{"compound": "LiHg2Sn", "space_group": "P4/mmm", "method": "r2SCAN", "formation energy [eV/atom]": -0.1}
{"compound": "KLiO", "space_group": "P6_3/mmc", "method": "B3LYP", "formation energy [eV/atom]": -1.5}
{"compound": "Ba2Mn2Bi2O", "space_group": "P6_3/mmc", "method": "r2SCAN+rVV10", "formation energy [eV/atom]": -1.3}
{"compound": "K2ZrS3", "space_group": "Cmc2_1", "method": "PBE", "formation energy [eV/atom]": -1.5}
{"compound": "Mn9Be5Si13", "space_group": "I4mm", "method": "r2SCAN", "formation energy [eV/atom]": -0.3}
{"compound": "AlHfF7", "space_group": "P2_1", "method": "r2SCAN", "formation energy [eV/atom]": -4.0}
{"compound": "β′-TiNi2Al", "method": "LDA", "formation energy [eV/atom]": -0.7}
{"compound": "platinum(II) bromide", "space_group": "Immm", "observed": "PtBr2 (phase not stated): formation enthalpy = -82 kJ/mol (298 K)", "method": "r2SCAN+rVV10", "formation energy [eV/atom]": -0.2}
{"compound": "hexagonal niobium disilicide", "observed": "formation enthalpy = -32.1 kcal/mol (298 K)", "method": "r2SCAN+rVV10", "remark": "doubtful: it includes the strain energy of another functional's geometry", "formation energy [eV/atom]": -0.6}
{"compound": "Ba4InNbO8", "space_group": "Cmmm", "method": "r2SCAN", "formation energy [eV/atom]": -2.9}
{"compound": "TaCo2Ni", "space_group": "Ama2", "method": "r2SCAN", "formation energy [eV/atom]": -0.2}
{"compound": "HfMnAs2", "space_group": "P6_3mc", "method": "r2SCAN", "formation energy [eV/atom]": -0.8}
{"compound": "YPd2In", "space_group": "Fm-3m", "method": "PBE", "formation energy [eV/atom]": -0.8}
{"compound": "TlAs", "space_group": "P-3m1", "method": "r2SCAN", "formation energy [eV/atom]": 0.1}
{"compound": "PtUO4", "space_group": "P21/c", "method": "r2SCAN", "formation energy [eV/atom]": -2.3}
{"compound": "ThGeOTe2", "space_group": "P4/nmm", "method": "r2SCAN+rVV10", "formation energy [eV/atom]": -1.7}